DFT results

crystal  symmetry  system  method  remark  result
AlGa7P8  F-43m  point defect Be(Ga)  a hydrogen-like model (on r2SCAN's band mass)  a hydrogen-like estimate  defect's acceptor level, above the valence-band top 0.07 eV; defect's deepest level, from the nearer band edge 0.07 eV
CaAl4O7 (calcium dialuminate)  Pmn2_1  -  r²SCAN  -  strongest infrared line 726 cm-1; strongest infrared line's intensity 974 km/mol; total infrared intensity 7439 km/mol; highest polar longitudinal frequency 979 cm-1
Al4Pt2Ru  R3m  in the unit cell of Ni2RuAl4  r2SCAN+rVV10  -  calculated band gap 0.00 eV
ORe3Ta3  Fd-3m  (111) surface  r²SCAN  -  surface energy 2.27 J/m²